cubic Mg₂₁Ti₆O₂₆ [Fm-3m, No. 225] | r2SCAN | unit cell volume 2025 Å³ | number of atoms in the cell 212 | volume per atom 9.550 Å³
monoclinic PtNi₃SiGe₃ [Pm, No. 6] | PBEsol | unit cell volume (8 atoms) 108.5 Å³
bct Sn [I4/mmm, No. 139] | PBEsol | unit cell volume (2 atoms) 52.96 Å³
Ni2Mn3O8 [P4332] | r²SCAN+U | unit cell volume (Z = 4) 535.1 Å³
monoclinic Cs₃SiTe₃ [C2/m, No. 12] | r²SCAN+rVV10 | unit cell volume (28 atoms) 1255 Å³ | volume per atom 44.83 Å³
orthorhombic MnPdPt₂O₆ [Cmmm, No. 65] | MACE-MPA-0 (machine-learned potential) (remark: not the ground state) | unit cell volume (20 atoms) 235.1 Å³
rhombohedral Fe₂PBr [R3m, No. 160] | PBE | unit cell volume (hexagonal axes) 220.7 Å³ | number of atoms in the cell 12 | volume per atom 18.39 Å³
monoclinic Ba₂Fe₃B₅ [C2, No. 5] | r2SCAN | unit cell volume 283.8 Å³ | number of formula units Z 2 | volume per atom 14.19 Å³
monoclinic Sn₂GeSi₃N₈ [Pm, No. 6] | SevenNet-l3i5 (machine-learned potential) | unit cell volume 181.0 Å³ | number of formula units Z 1
tetragonal ScPS₄ [I-4, No. 82] | PBE | unit cell volume (Z = 2) 307.4 Å³
HfSi7C8 [P3m1] | GFN1-xTB (tight binding) | unit cell volume (Z = 1) 190.3 Å³
monoclinic Y₂Au₂ZnHg₂ [Cm, No. 8] | HSE12 | unit cell volume 304.4 Å³ | number of formula units Z 2 | volume per atom 21.74 Å³